DFT results

We ran r²SCAN with HSE06 band edges on the oxygen self-interstitial in Nb₂MoO₈ in P1 and found that its ZPL for capture of a valence-band hole (initial charge state -2) is 1.65 eV, its relaxation energy for hole capture in charge state -2 is 0.90 eV, its classical nonradiative hole-trapping barrier (defect charge -2 before capture) is 0.16 eV and its PL band maximum ħω_max for radiative capture of a VBM hole in charge state -2 is 0.75 eV. When iodine substituting for selenium in Ba₂TeSe₂ in I4/mmm is calculated with r²SCAN+rVV10 with HSE06 band edges, the ZPL for capture of a valence-band hole (initial charge state 0) is 1.07 eV, the relaxation energy for hole capture in charge state 0 is 0.84 eV, the avg. phonon energy (h⁺ capture at q = 0) is 16 meV, the lower-bound estimate of the Huang–Rhys parameter S for hole trapping in charge state 0 is 52.9 and the classical nonradiative hole-trapping barrier (defect charge 0 before capture) is 0.02 eV. We ran r²SCAN with HSE06 band edges on Li on Sr's site in Sr2TiO(PO4)2 in Cc (site 4a at 0 0.38 0.5) (remark: further charges may be stable) and found that its zero-phonon line for electron capture in charge state 0 is 3.16 eV, its lattice relaxation energy for electron capture by the 0 charge state is 1.38 eV, its mean phonon energy ħω for electron capture at q = 0 is 77 meV, its lower bound on the Huang–Rhys factor S for electron capture in charge state 0 is 17.9, its classical barrier height Eb for radiationless electron capture at defect charge 0 is 0.57 eV and its luminescence peak if a centre of charge 0 captures an electron radiatively is 1.78 eV. We ran r²SCAN+rVV10 with HSE06 band edges on Gd on Li's site in Cs2LiScCl6 in R-3m (remark: further charges may be stable) and found that its ZPL for capture of a valence-band hole (initial charge state +1) is 3.64 eV, its relaxation energy for hole capture in charge state +1 is 0.83 eV, its avg. phonon energy (h⁺ capture at q = +1) is 33 meV, its lower-bound estimate of the Huang–Rhys parameter S for hole trapping in charge state +1 is 25.1 and its PL band maximum ħω_max for radiative capture of a VBM hole in charge state +1 is 2.81 eV. When Al on Ti's site in Sr5Ti2N6 in C2/c is calculated with r²SCAN with HSE06 band edges, the zero-phonon line for electron capture in charge state 0 is 1.94 eV, the lattice relaxation energy for electron capture by the 0 charge state is 0.47 eV, the mean phonon energy ħω for electron capture at q = 0 is 50 meV, the lower bound on the Huang–Rhys factor S for electron capture in charge state 0 is 9.4, the classical barrier height Eb for radiationless electron capture at defect charge 0 is 1.14 eV and the luminescence peak if a centre of charge 0 captures an electron radiatively is 1.47 eV. We ran r²SCAN with HSE06 band edges on Zr on La's site in SrLa2S2F4 in I4/mmm (remark: further charges may be stable) and found that its ZPL for capture of a valence-band hole (initial charge state 0) is 2.15 eV, its relaxation energy for hole capture in charge state 0 is 0.53 eV, its avg. phonon energy (h⁺ capture at q = 0) is 34 meV, its lower-bound estimate of the Huang–Rhys parameter S for hole trapping in charge state 0 is 15.5, its classical nonradiative hole-trapping barrier (defect charge 0 before capture) is 1.24 eV and its PL band maximum ħω_max for radiative capture of a VBM hole in charge state 0 is 1.62 eV. When lithium substituting for calcium in Ca₂V₂O₇ (calcium pyrovanadate) in C2/m is calculated with r²SCAN with HSE06 band edges, the zero-phonon line for electron capture in charge state 0 is 3.72 eV, the lattice relaxation energy for electron capture by the 0 charge state is 1.07 eV, the mean phonon energy ħω for electron capture at q = 0 is 74 meV, the lower bound on the Huang–Rhys factor S for electron capture in charge state 0 is 14.5, the classical barrier height Eb for radiationless electron capture at defect charge 0 is 1.64 eV and the luminescence peak if a centre of charge 0 captures an electron radiatively is 2.65 eV. When S vacancy in HfS2 in R-3m (site 6c at 0 0 0.21) is calculated with r²SCAN+rVV10 with HSE06 band edges (remark: further charges may be stable), the ZPL for capture of a valence-band hole (initial charge state +1) is 1.46 eV, the relaxation energy for hole capture in charge state +1 is 0.20 eV, the PL band maximum ħω_max for radiative capture of a VBM hole in charge state +1 is 1.25 eV and the spectral width of the emission at T = 300 K (h⁺ capture, initial q = +1) is 0.24 eV.